Rb4IrO4 (I4/m), (100) surface, 16.3 Å film | PBEsol (remark: not the ground state) | maximum atom-resolved spin moment 1.247 μB
CuAl2-type In₂Ag | HSE06 | softest optical mode frequency at q = 0 (negative if unstable) 52.24 cm-1
orthorhombic VSr₃Br₈ (C222) | r2SCAN+U+rVV10 | μ_0M 0.080 T
trigonal Zn₂YbSb₂ (P-3m1) | r2SCAN | Drude plasma frequency 1.7 eV | rms Fermi velocity 0.37 ×10⁶ m/s | N(E_F) for both spins 0.19 per eV per atom | electron-phonon coupling parameter λ_ep 0.12 | electron-phonon coupling parameter for transport 0.18 | phonon energy ħω where cumulative λ_tr(ω) reaches λ_tr/2 5.7 meV
BiGaO3 (R3c), at 300 K | r2SCAN | wavenumber below which modes carry 50% of the heat in a polycrystal with 100 nm grains 56 cm-1 | wavenumber below which modes carry 90% of the heat in a polycrystal with 100 nm grains 247 cm-1
monoclinic TbNd₂Rb₃Te₆ (C2/m) | r2SCAN+rVV10 | average Bader volume of Rb 29.8 Å3 | average Bader volume of Nd 21.6 Å3 | average Bader volume of Tb 18.7 Å3 | average Bader volume of Te 51.2 Å3
tetragonal CsAlN₄H₈ (P4/n) | r2SCAN+rVV10 shifted to the HSE06 gap | ordinary refractive index at 589 nm 1.69 | index of refraction along c at a wavelength of 589 nm 1.66
tetragonal AlScN₂ (I4₁/amd), at 4 GPa | PBEsol | length of lattice vector a 4.327 Å | lattice constant c 8.319 Å | crystal density 4.263 g/cm3 | average nearest-neighbour interatomic distance 2.028 Å | shortest Al–X distance (X in the first shell) 1.982 Å | distance from aluminum to the furthest atom in its first coordination sphere 2.165 Å
tetragonal ZnNi₆Mo (P4/mmm) | PET-OMat-S (machine-learned potential) | volume per atom 12 Å^3/atom
monoclinic Hg₂Cd₄Se₂TeS₃ (C2), at 2 GPa | LDA (remark: doubtful: the gap is so narrow that the bands may be crossed or inverted) | computed band gap 0.1 eV
CaLa2ZrO6 (R3), at 300 K | r2SCAN | lattice thermal conductivity along the a axis 4.9 W m-1 K-1 | κ_lat (b axis) 4.9 W m-1 K-1 | κ_lat (c axis) 4.3 W m-1 K-1
trigonal ZnMg₂P₂ (P3m1), point defect V_P, site 1a at 0 0 0.61 | HSE06 (remark: further charges may be stable) | trap level E_t − E_v (0/−1) 1.30 eV | trap depth E_c − E_t (0/−1) 0.35 eV
orthorhombic SbO₂ (antimony tetroxide) (Pbcn) | r2SCAN+rVV10 | formation energy from the elements -1.3 eV per atom [expt.: Sb2O4 (cervantite, Pna21): formation enthalpy -907.5 kJ/mol (298.15 K)]
KAu(IO3)4 (P1) | r2SCAN | B/G 1.34 | longitudinal sound velocity 2.78 km s⁻¹ | transverse speed of sound 1.70 km s⁻¹ | average elastic wave velocity v_m 1.88 km s⁻¹ | Debye temperature θ_D 219 K | minimum phonon thermal conductivity 0.53 W m-1 K-1
tetragonal Pb₂InTaO₆ (lead indium tantalate) (P4/mmm) | HSE06 | computed band gap 2.8 eV
hexagonal Co₃Y₂Si (P6₃/mmc) | r2SCAN | ρλ along the worst axis 28.9 ×10⁻¹⁶ Ω m² | current spin polarization 8 %
chalcopyrite ZnSnN2 (I-42d), neutral Zn vacancy, Zn-rich | r2SCAN | net magnetic moment change Δμ 0.0 μB
C16H10N2O3 (P-1) | r2SCAN+rVV10 | energy spacing of the two uppermost valence bands 0.17 eV
orthorhombic Ni₃Rh₂ (Immm), -0.5% biaxial strain in the (100) plane | SevenNet-l3i5 (machine-learned potential) | softest optical mode frequency at q = 0 (negative if unstable) 90.80 cm-1
rhombohedral FeLa₂LiO₆ (R-3), +1.5% uniaxial strain along [0001], other dimensions held | HISS (remark: not the ground state) | electron band mass 1.48 m₀
cubic Mn₂ZnTe₄ (100) surface (Fd-3m), terminated by half a plane of Zn, with 2 Te beneath | r2SCAN+rVV10 | averaged surface energy E_surf 0.47 J/m² | mean tensile surface stress averaged over in-plane directions 1.3 N/m
tetragonal RhNiCaGe₂ (I-4m2) | r2SCAN | Ni local moment 0.24 μB | Rh local moment 0.10 μB
tetragonal InTlF₂ (P4mm) | HSE06 | computed minimum direct band gap 1.56 eV | computed E_g^SOC 0.46 eV | computed SOC-corrected minimum direct gap 1.22 eV
hexagonal Al₄Sr₃Ge₂ (P-62m) | r2SCAN | average Bader charge of Sr 1.29 e | average Bader charge of Al -0.11 e | average Bader charge of Ge -1.70 e
cubic PtIrTi₆ (Pm-3) | r2SCAN | ε_2^inter(0.5 eV) 94 | ε_2^inter(0.75 eV) 61 | ε_2^inter(1 eV) 41 | ε_2^inter(1.25 eV) 40 | ε_2^inter(1.5 eV) 41 | ε_2^inter(2 eV) 27
rhombohedral IrRh₃La₂ (R-3m) | r2SCAN | L* (CIELAB colour) 82 | a* 3 | b* value 8 | chroma in the CIE L*a*b* colour space 9
tetragonal Zn₂Ni₅Ti (I4/mmm) | r2SCAN | formation energy from the elements -0.3 eV per atom
hcp cobalt (0001) surface, Co-terminated, with Co beneath | r2SCAN | local magnetic moment of the topmost Co atoms 1.96 μB
monoclinic PaKRb₂Cl₈ (P2/m) | r2SCAN+rVV10 | Pa–Cl nearest-neighbor distance 2.55 Å | Rb–Cl nearest-neighbor distance 3.07 Å | K–Cl nearest-neighbor distance 3.15 Å
rhombohedral GaLi₄ (R-3m) | r2SCAN | free-carrier plasma energy without interband screening 4.92 eV | lowest of the three principal unscreened plasma energies 3.37 eV | energy of the lowest plasmon mode 10.83 eV | plasmonic quality factor −ε_1/ε_2 at 633 nm 2.1 | solar absorptance of an opaque sample 29 % | light transmittance τ_v of a 10 nm layer 56 %
monoclinic VAgCl₅ (C2/c) | r2SCAN+U+rVV10 | Ag-site V_zz -17.5 ×10²¹ V/m² | η_Q(Ag) 0.19 | V-site V_zz 7.59 ×10²¹ V/m² | η_Q(V) 0.28 | magnitude of e²qQ/h at the V site 9.54 MHz | V NQR frequency ν_NQR (highest line) 2.03 MHz
Ru6BSi2 (P-62m) | r2SCAN (remark: doubtful: the cell is unstable against strain in DFT) | elastic constant C11 329.1 GPa | elastic constant C12 368.9 GPa | elastic constant C13 185.8 GPa | elastic constant C33 506.8 GPa | elastic constant C44 162.6 GPa